Calculated properties

Q: What does QSGW give for RbKO [P4/nmm, #129]?
A: The minimum vertical gap E_g,dir in qsGW is 5.64 eV.